We ran r²SCAN+rVV10 on Mo(110) on Al2O3(100) (β-gallia structure) (remark: this method failed a lab check: a work of adhesion's change between two substrates) and found that its work of separation W_sep is 0.92 J/m², its Wad (capped at 2γ_metal) is 0.92 J/m² and its contact angle (CA) is 137 deg.